Computed values

K3PO4·7H2O in P21 | r2SCAN | principal component of the electric field gradient at the phosphorus site: 0.66 ×10²¹ V/m² | asymmetry parameter η of the P EFG tensor: 0.41
rhombohedral Au$_2$BiGe in R3m | r2SCAN | principal component of the electric field gradient at the germanium site: 5.13 ×10²¹ V/m² | asymmetry parameter η of the Ge EFG tensor: 0.00 | size of the Ge NMR quadrupolar coupling C$_Q$: 24.3 MHz | position of the highest-frequency peak in the germanium NQR spectrum: 4.05 MHz | principal component of the electric field gradient at the bismuth site: -1.95 ×10²¹ V/m² | asymmetry parameter η of the Bi EFG tensor: 0.00
CsCrP2Se5S2 in C2 | r2SCAN+rVV10 | principal component of the electric field gradient at the cesium site: 6.00 ×10²¹ V/m² | asymmetry parameter η of the Cs EFG tensor: 0.92 | size of the Cs NMR quadrupolar coupling C$_Q$: 0.498 MHz | position of the highest-frequency peak in the cesium NQR spectrum: 0.097 MHz | principal component of the electric field gradient at the chromium site: 0.183 ×10²¹ V/m² | asymmetry parameter η of the Cr EFG tensor: 0.17
trigonal Al$_2$BaSi$_2$Sr in P$\bar{3}$m1 | r2SCAN | principal component of the electric field gradient at the barium site: -2.36 ×10²¹ V/m² | asymmetry parameter η of the Ba EFG tensor: 0.00 | size of the Ba NMR quadrupolar coupling C$_Q$: 13.5 MHz | position of the highest-frequency peak in the barium NQR spectrum: 6.74 MHz | principal component of the electric field gradient at the strontium site: 0.56 ×10²¹ V/m² | asymmetry parameter η of the Sr EFG tensor: 0.00